{"compound": "Ce₆SiO₁₂", "space_group": "R3̄", "method": "r2SCAN", "volume of the conventional unit cell (hexagonal axes, Z = 3) [Å³]": 812.2, "volume per atom [Å³]": 14.25}
{"compound": "PtTi", "space_group": "P4/mmm", "method": "MACE-MPA-0 (machine-learned potential)", "cell volume V [Å³]": 31.71, "number of formula units Z": 1}
{"compound": "SrBiO₂Br", "space_group": "Cmcm", "method": "r²SCAN+SOC", "cell volume (Z = 4) [Å³]": 425.0, "volume per atom [Å³]": 21.25}
{"compound": "TaFe2", "space_group": "P63/mmc", "method": "BEEF-vdW", "unit-cell volume [Å³]": 158.8, "number of atoms in the cell": 12}
{"compound": "Sc₂CoSn₆", "space_group": "Cmmm", "method": "r2SCAN", "unit cell volume [Å³]": 401.4, "number of atoms in the cell": 18}
{"compound": "KRbSeBr6", "space_group": "P42/mmc", "method": "PBE", "conventional cell volume (18 atoms) [Å³]": 625.1}
{"compound": "In₂GaAl₂As₅", "space_group": "R3m", "method": "PBEsol", "volume of the conventional unit cell (hexagonal axes) [Å³]": 746.1, "number of atoms in the cell": 30}
{"compound": "Fe₃Zn", "space_group": "Pm3̄n", "method": "PBE", "unit-cell volume (Z = 2) [Å³]": 97.68}
{"compound": "BaPbTi₂O₆", "space_group": "I4mm", "method": "MACE-MPA-0 (machine-learned potential)", "cell volume [Å³]": 283.8, "number of atoms in the cell": 20}
{"compound": "NaGaAs", "space_group": "C2/m", "method": "WC", "unit cell volume [Å³]": 281.2, "number of formula units Z": 4}
{"compound": "cubic rubidium lead iodide", "space_group": "Pm3̄m", "method": "PBEsol", "volume of the conventional unit cell (Z = 1) [Å³]": 244.0, "volume per atom [Å³]": 48.81}
{"compound": "NbVO5", "space_group": "Pnma", "method": "r²SCAN+rVV10", "conventional cell volume (Z = 4) [Å³]": 458.6, "volume per atom [Å³]": 16.38}
{"compound": "BaRhGe₃", "space_group": "I4mm", "method": "MS-B86bl", "cell volume V [Å³]": 211.1, "number of formula units Z": 2}
{"compound": "K2Li2SSe", "space_group": "P4mm", "method": "LDA", "unit cell volume [Å³]": 127.3, "number of formula units Z": 1}
{"compound": "MgSc₅Zn₄", "space_group": "P4/mmm", "method": "r2SCAN", "cell volume [Å³]": 194.7, "number of formula units Z": 1}
{"compound": "Cu₃GaO₆", "space_group": "P2₁/c", "method": "r2SCAN", "volume of the unit cell (Z = 8) [Å³]": 756.0}
{"compound": "Be₂Cd₃Te₅", "space_group": "I4̄m2", "method": "r2SCAN", "unit cell volume (20 atoms) [Å³]": 596.4}
{"compound": "ZnMnSi2O6", "space_group": "C2/c", "method": "HSE06", "unit cell volume (40 atoms) [Å³]": 468.0}
{"compound": "CaAl2Cu4", "space_group": "I4/mmm", "method": "LDA", "unit cell volume (Z = 2) [Å³]": 199.1, "volume per atom [Å³]": 14.22}
{"compound": "InAlSe₃", "space_group": "Cmc2₁", "method": "HSE06+D3", "unit cell volume [Å³]": 517.4, "number of atoms in the cell": 20}
{"compound": "RaGeSi5N8", "space_group": "Pmn21", "method": "HSE06", "conventional cell volume (Z = 2) [Å³]": 372.3}
{"compound": "MgSc2S4", "space_group": "P2/m", "method": "r²SCAN+rVV10", "unit cell volume [Å³]": 139.9, "number of formula units Z": 1}
{"compound": "NaAg₃S₂", "space_group": "C2/m", "method": "r²SCAN+rVV10", "conventional cell volume [Å³]": 491.8, "number of atoms in the cell": 24}
{"compound": "BaCuSb", "space_group": "I4₁md", "method": "r²SCAN+rVV10", "cell volume V [Å³]": 341.6, "number of atoms in the cell": 12}
{"compound": "UZrTa₂N₄", "space_group": "P3̄m1", "method": "r2SCAN", "cell volume (Z = 1) [Å³]": 94.24, "volume per atom [Å³]": 11.78}
{"compound": "alpha-yttrium dicarbide", "method": "MACE-MPA-0 (machine-learned potential)", "cell volume [Å³]": 83.79, "number of formula units Z": 2, "volume per atom [Å³]": 13.97}
{"compound": "ScInO₃", "space_group": "Pmn2₁", "method": "MACE-MPA-0+D3(BJ) (machine-learned potential)", "unit cell volume [Å³]": 225.4, "number of formula units Z": 4}
{"compound": "lutetium tantalate", "space_group": "C2/m", "method": "PET-OMat-S+D3(BJ) (machine-learned potential)", "unit cell volume [Å³]": 353.6, "number of atoms in the cell": 24}
{"compound": "lanthanum fluoride", "space_group": "Pnma", "method": "r2SCAN", "unit cell volume [Å³]": 228.3, "number of formula units Z": 4, "volume per atom [Å³]": 14.27}
{"compound": "α-lithium orthoborate", "method": "PBE", "volume of the conventional unit cell [Å³]": 249.5, "number of atoms in the cell": 28, "volume per atom [Å³]": 8.910}
{"compound": "Pt₅Cu", "space_group": "I4/mmm", "method": "r2SCAN", "volume of the conventional unit cell [Å³]": 353.0, "number of formula units Z": 4}
{"compound": "K₄Ge₃Te₆", "space_group": "C2", "method": "r2SCAN", "cell volume V [Å³]": 929.0, "number of formula units Z": 2}